Formula  Symmetry  System  Functional  Remark  Result
Au2 Ta1  P6/mmm  -  PBEsol+SOC  -  average volume per atom 16.7 Å^3/atom
magnesium oxide (100) (Fm-3m)/KYS2(0001) (R-3m), fit 2  -  -  r²SCAN+rVV10 with HSE06 band edges  -  valence band discontinuity ΔE_v (positive if higher in MgO) -3.67 eV; conduction band discontinuity ΔE_c (positive if higher in MgO) -0.226 eV
La1 O9 V3  P21/m  vacant vanadium site, 2e site, x = 0.74, y = 0.25, z = 0.35, in the growth limit that most favours the defect  r²SCAN with HSE06 band edges  -  formation energy in the +1 charge state with the Fermi level at the valence band maximum 3.87 eV; formation energy in the 0 charge state with the Fermi level at the valence band maximum 5.12 eV; formation energy in the -1 charge state with the Fermi level at the valence band maximum 6.94 eV; formation energy in the -2 charge state with the Fermi level at the valence band maximum 9.54 eV; formation energy in the -4 charge state with the Fermi level at the valence band maximum 17.03 eV; formation energy in the -5 charge state with the Fermi level at the valence band maximum 19.91 eV
Na2PdH2  I4/mmm  -  DFT-r2SCAN  -  σ_abs/V for a small spherical nanoparticle in water at λ = 400–700 nm 34 μm²/μm³; σ_abs/V for a small spherical nanoparticle in water at λ = 700–1350 nm 5.0 μm²/μm³
Nb2 Ni6 Ta5  R-3m  -  DFT-r2SCAN  -  width of the energy range where the principal components of Re ε differ in sign 0.00 eV; mean ε2 over 800–2500 nm (interband only, no Drude term) 66
Ge2 La1 Mn1 Pt1  I-4m2  -3% biaxial strain parallel to (001), zero out-of-plane strain  DFT-PBEsol  -  density of states N(E) averaged over approximately E_F ± 0.4 eV 0.751 states/eV per atom; max. atomic spin moment m_s 2.968 μB; mean in-plane stress (negative in compression) -8.088 GPa
H1 N1 Ti1  F-43m  -  DFT-PBEsol  without LO-TO splitting  highest optical phonon frequency at Γ 1104 cm-1
Cl5 Cs1 Hg1 K2  Immm  -  r²SCAN+rVV10  -  avg. Bader charge (Cs) 0.89 e; avg. Bader charge (K) 0.86 e; avg. Bader charge (Hg) 0.94 e; avg. Bader charge (Cl) -0.71 e